DFT results

Calculations on Sc2ZrO5 (P63/mmc) with DFT (r2SCAN) yield a total spin moment per formula unit of 0.00 μB.
Calculations on Cu2BeGeSe4 (I-42m) with r2SCAN+rVV10 yield a magnetic moment of 0.00 μB per formula unit.
Calculations on TlBa<sub>2</sub>PaO<sub>6</sub> (C2/m) with DFT (r2SCAN) yield a magnetic moment of 0.00 μB per formula unit.
Calculations on Fe7InAl4 (P-3m1) with DFT (PBEsol) (remark: another spin order may be lower) yield a magnetic moment per formula unit of 12.88 μB.
Calculations on Cs2KGdF6 (I4/m) with DFT (r2SCAN) yield a total magnetization per formula unit of 7.0 μB.
Calculations on YZnSn (P6<sub>3</sub>/mmc) with rev-vdW-DF2 yield a magnetic moment of 0.00 μB/formula unit.
Calculations on SnIrS (P21/c) with DFT (r2SCAN) yield a total magnetization per formula unit of 0.00 μB.
With r2SCAN+rVV10, we obtain for TbYSb2 (P-3m1) (remark: 4f moments left out) a total magnetic moment of 0.00 μB per formula unit.
Calculations on Cu<sub>2</sub>GaAlO<sub>4</sub> (P-3m1) with DFT (r2SCAN) yield a magnetic moment of 0.00 μB per formula unit.
Calculations on HfTi<sub>15</sub>S<sub>32</sub> (R-3m) with r2SCANh yield a total spin moment per formula unit of 0.00 μB.
With DFT (r2SCAN), we obtain for Ti<sub>2</sub>FeCo<sub>2</sub>Ga (Cmcm) (remark: doubtful; another spin order may be lower) a net moment per formula unit of 3.10 μB.
Calculations on Tl2Ca3I8 (C2/m) with r2SCAN+rVV10 yield a net magnetic moment of 0.00 μB per formula unit.
Calculations on Pr<sub>2</sub>ZnNiO<sub>6</sub> (P2<sub>1</sub>/c) with DFT (r2SCAN) (remark: 4f moments left out) yield a net moment per formula unit of 0.00 μB.
Calculations on C16 Zr2Ni (I4/mcm) with DFT (r2SCAN) yield a total magnetic moment of 0.00 μB/formula unit.
Calculations on Ti2ScAlO6 (P4/mmm) with DFT (r2SCAN) (remark: another spin order may be lower) yield a total magnetization per formula unit of 2.0 μB.
Calculations on CaCu<sub>2</sub>As<sub>2</sub> (C2/m) with DFT (r2SCAN) yield a net magnetic moment of 0.00 μB/formula unit.
Calculations on Ca2Mn2O5 (Ima2) with r2SCAN+U yield a net moment per formula unit of 8.00 μB.
With r2SCAN+D3(BJ), we obtain for copper(II) tetracyanidoborate (CuB₂C₈N₈) (C2/m, #12) a total spin moment per formula unit of 1.00 μB.
With DFT (r2SCAN), we obtain for LaNi<sub>7</sub>Pt<sub>24</sub> (Pm-3m) (remark: the magnetic order is undecided) a net moment per formula unit of 8.90 μB.
Calculations on Ag<sub>3</sub>PO<sub>4</sub> (P-3m1) with DFT (r2SCAN) yield a magnetic moment per formula unit of 0.00 μB.
With r2SCAN+rVV10, we obtain for Rb<sub>2</sub>GeBr<sub>6</sub> (P-3m1) a magnetic moment of 0.00 μB/formula unit.
Calculations on MgCu<sub>2</sub>AlSi<sub>3</sub>AsP<sub>8</sub> (P-4) with DFT (r2SCAN) yield a magnetic moment of 0.00 μB per formula unit.
Calculations on Cs<sub>2</sub>PbSn (C2) with r2SCAN+rVV10 yield a magnetic moment of 0.00 μB per formula unit.
With HSE06+D3, we obtain for Mo<sub>2</sub>SeS<sub>3</sub> (P3m1) a total spin moment per formula unit of 0.00 μB.